r2SCAN gives intermetallic CaAu₃Ga₃ (P2₁/m) a mean net atomic charge of Ca from Bader analysis of 1.43 e, a mean net atomic charge of Au from Bader analysis of -0.89 e and a mean net atomic charge of Ga from Bader analysis of 0.42 e. r2SCAN predicts that RbHSO4 (P21/c) has a frequency of the strongest IR mode of 2906 cm^-1, an integrated molar absorption coefficient of the strongest IR band of 2036 km/mol, a total IR intensity of 5674 km/mol and a highest infrared-active longitudinal optical mode frequency of 3021 cm^-1.